formula & space group & method & ΔE$_f$ [eV/atom] \\
\hline
Cu$_3$Ta & P4/mmm & DFT (r2SCAN) & 0.37 \\